Crystal  Symmetry  Theory  Result
P2TeO6F2  P-3  r2SCAN+rVV10  bulk modulus 25 GPa
Bi2PtLa  P4/nmm  r2SCAN+rVV10  interband ε2 (0.5 eV) 101; interband ε2 (0.75 eV) 53; interband ε2 (1 eV) 24; interband ε2 (1.25 eV) 19; interband ε2 (1.5 eV) 16; interband ε2 (2 eV) 12